- A15 Nb₃Sb, at 8 GPa: GGA-PBEsol bulk modulus 222 GPa
- zirconium rhodium palladium boride (Zr₂Rh₄Pd₂B) (I4/mmm, No. 139): r²SCAN bulk modulus 220 GPa
- CuBe3AlO5 (R3m): r²SCAN bulk modulus 208 GPa
- zirconium vanadium germanide (ZrV₆Ge₆) (P6/mmm, No. 191): r²SCAN bulk modulus 162 GPa
- CoRuAgCu intermetallic (Pmm2, No. 25): r²SCAN bulk modulus 167 GPa
- zinc hafnium tin oxide (Zn₂HfSnO₆) (P2₁/c, No. 14): GGA-PBEsol bulk modulus 188 GPa
- Ba₃Si₂O₇ (R3̄c, No. 167): r²SCAN bulk modulus 50 GPa
- LaRhPdSnAs (P4/nmm, No. 129): r²SCAN bulk modulus 115 GPa